[DFT-r2SCAN] HgBO₂ (space group C2/c): total spin moment = 0.00 μB/formula unit
[DFT-HSE06] K₆NaAlGeO₇ (space group P2₁3): total spin moment = 0.00 μB/formula unit
[r2SCAN+rVV10] K₂LiVSe₄ (space group Fddd): total spin moment = 0.00 μB/formula unit
[DFT-r2SCAN] NbWMn₄ (space group P6₃mc): total spin moment = 0.00 μB/formula unit
[r2SCAN+U] CaFeScO₄ (space group P4₁22): total spin moment = 0.00 μB/formula unit
[r2SCAN+rVV10] InAlSe3 (space group Cmc21): total spin moment = 0.00 μB/formula unit
[r2SCAN+U] magnetoplumbite (lead hexaferrite): total spin moment = 20.00 μB/formula unit
[DFT-PBE] Li2(N3)Br (space group P-4m2): total spin moment = 0.00 μB/formula unit
[DFT-r2SCAN] AgNi₂F₇ (space group C2/c) (remark: another spin order may be lower): total spin moment = 2.48 μB/formula unit
[r2SCAN+U] MgMn₂MoO₆ (space group Ibca): total spin moment = 10.0 μB/formula unit
[DFT-r2SCAN] Sc2CuSi2 (space group C2/m): total spin moment = 0.42 μB/formula unit
[DFT-PBEsol] BiVO3 (space group R3m) (remark: another spin order may be lower): total spin moment = 1.97 μB/formula unit
[DFT-r2SCAN] TaRe₂Si (space group Fm3̄m): total spin moment = 0.00 μB/formula unit
[r2SCAN+D4] As₂O₃ (arsenic(III) oxide) (space group Fmm2): total spin moment = 0.00 μB/formula unit
[WC] Eu₂GaAl₃ (space group R3̄m) (remark: other calculations of this phase find no net moment): total spin moment = 14.36 μB/formula unit
[SCAN] NbVBr₆ (space group Fm3̄m) (remark: another spin order may be lower): total spin moment = 2.0 μB/formula unit